Calculated properties

BeCu2BrCl3 (space group Cm) by HSE06 → unit cell volume 308.8 Å³, number of atoms in the cell 14